Hf2IrPd in Fm-3m; r2SCAN; N(EF) 0.76 per eV per atom
SrLaNi2 in Amm2; r2SCAN; N(EF) 0.87 per eV per atom
Y3Co2Al7 in R-3m; r2SCAN; N(EF) 0.58 per eV per atom
MnSn2SbS5 in Cmc2_1; r2SCAN+rVV10; N(EF) 0.13 per eV per atom
Mg2AuZn6 in C2/m; r2SCAN; N(EF) 0.22 per eV per atom
LaPd3Si in Imma; r2SCAN; N(EF) 0.50 per eV per atom
Ba4AgZn3 in Pmm2; r2SCAN; N(EF) 0.94 per eV per atom
Mg2AuAl in P6_3/mmc; r2SCAN; N(EF) 0.24 per eV per atom
SrAg5Te4 in Immm; r2SCAN+rVV10; N(EF) 0.47 per eV per atom
La2Rh3Pt in R-3m; r2SCAN; N(EF) 0.57 per eV per atom
Ag4ZnPd3O8 in C2/m; r2SCAN; N(EF) 0.27 per eV per atom
BaPtGa3 in Cmcm; r2SCAN; N(EF) 0.34 per eV per atom
Y3RuIr2In2Sn in Amm2; r2SCAN; N(EF) 0.67 per eV per atom
HfAgIn in Pmmn; r2SCAN; N(EF) 0.60 per eV per atom
GdNiGe3 in Cmmm; r2SCAN; N(EF) 0.24 per eV per atom
Zr3MnIr2 in P4/mmm; r2SCAN; N(EF) 0.60 per eV per atom
Zr2NH2 in P-3m1; r2SCAN; N(EF) 0.33 per eV per atom
La2RuPdC in P4/mmm; r2SCAN; N(EF) 0.50 per eV per atom
Mg3Cu8In in P3m1; r2SCAN; N(EF) 0.36 per eV per atom
HfAgIn2 in P4/mmm; r2SCAN; N(EF) 0.32 per eV per atom
MgIrSn in Pnma; r2SCAN; N(EF) 0.35 per eV per atom
Hf3Pt5 in P4/mmm; r2SCAN; N(EF) 0.38 per eV per atom
Hf2CuAl3 in P6_3/mmc; r2SCAN; N(EF) 0.53 per eV per atom
Mg8Rh2Ag in Cmmm; r2SCAN; N(EF) 0.45 per eV per atom